silver hexafluoroarsenate (space group R3̄), n-type conduction by r2SCAN with spin–orbit coupling => Seebeck coefficient at 300 K (doping 1e+18 per cm³) -434 μV/K, Seebeck coefficient at 300 K (doping 1e+19 per cm³) -241 μV/K, Seebeck coefficient at 300 K (doping 1e+20 per cm³) -84 μV/K
BaGaSnH (space group P3m1), valence-band holes by HSE06 with spin–orbit coupling => Seebeck coefficient at 300 K (doping 1e+18 per cm³) 248 μV/K, Seebeck coefficient at 300 K (doping 1e+19 per cm³) 104 μV/K, Seebeck coefficient at 300 K (doping 1e+20 per cm³) 58 μV/K
ZnAl₄As₄Se (space group R3m), n-type conduction by r2SCAN with spin–orbit coupling => Seebeck coefficient at 300 K (doping 1e+18 per cm³) -473 μV/K, Seebeck coefficient at 300 K (doping 1e+19 per cm³) -278 μV/K, Seebeck coefficient at 300 K (doping 1e+20 per cm³) -111 μV/K, Seebeck coefficient at 300 K (doping 1e+21 per cm³) -23 μV/K
Y₃BiO₆ (space group R3̄), valence-band holes by HSE06 with spin–orbit coupling => Seebeck coefficient at 300 K (doping 1e+18 per cm³) 690 μV/K, Seebeck coefficient at 300 K (doping 1e+19 per cm³) 491 μV/K, Seebeck coefficient at 300 K (doping 1e+20 per cm³) 293 μV/K, Seebeck coefficient at 300 K (doping 1e+21 per cm³) 96 μV/K
MgB₁₂C₂ (space group C2/c), valence-band holes by HSE06 with spin–orbit coupling => Seebeck coefficient at 300 K (doping 1e+18 per cm³) 575 μV/K, Seebeck coefficient at 300 K (doping 1e+19 per cm³) 378 μV/K, Seebeck coefficient at 300 K (doping 1e+20 per cm³) 192 μV/K, Seebeck coefficient at 300 K (doping 1e+21 per cm³) 69 μV/K
Ba3SnTeS4 (space group Cmcm), electrons by HSE06 with spin–orbit coupling => Seebeck coefficient at 300 K (doping 1e+18 per cm³) -442 μV/K, Seebeck coefficient at 300 K (doping 1e+19 per cm³) -251 μV/K, Seebeck coefficient at 300 K (doping 1e+20 per cm³) -96 μV/K, Seebeck coefficient at 300 K (doping 1e+21 per cm³) -28 μV/K
δ-potassium hexafluoroaluminate, valence-band holes by r2SCAN with spin–orbit coupling (remark: The holes are so heavy that they may hop rather than move in bands, which the calculation assumes) => Seebeck coefficient at 300 K (doping 1e+18 per cm³) 851 μV/K, Seebeck coefficient at 300 K (doping 1e+19 per cm³) 653 μV/K, Seebeck coefficient at 300 K (doping 1e+20 per cm³) 454 μV/K, Seebeck coefficient at 300 K (doping 1e+21 per cm³) 256 μV/K
Ba₂GaHP₄O₁₄ (space group P1̄), n-type conduction by r2SCAN with spin–orbit coupling => Seebeck coefficient at 300 K (doping 1e+18 per cm³) -407 μV/K, Seebeck coefficient at 300 K (doping 1e+19 per cm³) -216 μV/K, Seebeck coefficient at 300 K (doping 1e+20 per cm³) -70 μV/K
Sr₂SiSe₂S₂ (space group P2₁/m), valence-band holes by r2SCAN with spin–orbit coupling => Seebeck coefficient at 300 K (doping 1e+18 per cm³) 605 μV/K, Seebeck coefficient at 300 K (doping 1e+19 per cm³) 407 μV/K, Seebeck coefficient at 300 K (doping 1e+20 per cm³) 211 μV/K, Seebeck coefficient at 300 K (doping 1e+21 per cm³) 50 μV/K
AlSiP (space group P3m1), valence-band holes by HSE06 with spin–orbit coupling => Seebeck coefficient at 300 K (doping 1e+18 per cm³) 514 μV/K, Seebeck coefficient at 300 K (doping 1e+19 per cm³) 321 μV/K, Seebeck coefficient at 300 K (doping 1e+20 per cm³) 149 μV/K, Seebeck coefficient at 300 K (doping 1e+21 per cm³) 45 μV/K
Ba₂Nb₂O₇ (space group Cmc2₁), valence-band holes by r2SCAN with spin–orbit coupling => Seebeck coefficient at 300 K (doping 1e+18 per cm³) 735 μV/K, Seebeck coefficient at 300 K (doping 1e+19 per cm³) 536 μV/K, Seebeck coefficient at 300 K (doping 1e+20 per cm³) 337 μV/K, Seebeck coefficient at 300 K (doping 1e+21 per cm³) 131 μV/K
As2Se3 (space group P-1), electrons by HSE06 with spin–orbit coupling => Seebeck coefficient at 300 K (doping 1e+18 per cm³) -506 μV/K, Seebeck coefficient at 300 K (doping 1e+19 per cm³) -310 μV/K, Seebeck coefficient at 300 K (doping 1e+20 per cm³) -130 μV/K, Seebeck coefficient at 300 K (doping 1e+21 per cm³) -22 μV/K
ordered Mg₀.₂₅Zn₀.₇₅F₂ (space group Cm), n-type conduction by HSE06 with spin–orbit coupling => Seebeck coefficient at 300 K (doping 1e+18 per cm³) -410 μV/K, Seebeck coefficient at 300 K (doping 1e+19 per cm³) -219 μV/K, Seebeck coefficient at 300 K (doping 1e+20 per cm³) -71 μV/K
Nb₂FePdSn₂ (space group I4̄2d), valence-band holes by r2SCAN with spin–orbit coupling (remark: The undoped crystal's own electrons and holes change the coefficient by 10 μV/K or more up to 10¹⁹ per cm³ at 600 K and up to 10²⁰ at 900 K, and the second set's often at heavier doping and lower temperature too. Those values, of which some even have their sign reversed, hang on the gap, and on giving electrons and holes the same relaxation time. HSE06 gives these bands a gap of 0.81 eV) => Seebeck coefficient at 300 K (doping 1e+18 per cm³) 679 μV/K, Seebeck coefficient at 300 K (doping 1e+19 per cm³) 480 μV/K, Seebeck coefficient at 300 K (doping 1e+20 per cm³) 282 μV/K, Seebeck coefficient at 300 K (doping 1e+21 per cm³) 95 μV/K
LaAgSnTe₃ (space group P2₁/m), n-type conduction by HSE06 with spin–orbit coupling => Seebeck coefficient at 300 K (doping 1e+18 per cm³) -480 μV/K, Seebeck coefficient at 300 K (doping 1e+19 per cm³) -290 μV/K, Seebeck coefficient at 300 K (doping 1e+20 per cm³) -148 μV/K, Seebeck coefficient at 300 K (doping 1e+21 per cm³) -38 μV/K
BaCdS2 (space group Pnma), electrons by HSE06 with spin–orbit coupling => Seebeck coefficient at 300 K (doping 1e+18 per cm³) -346 μV/K, Seebeck coefficient at 300 K (doping 1e+19 per cm³) -163 μV/K, Seebeck coefficient at 300 K (doping 1e+20 per cm³) -49 μV/K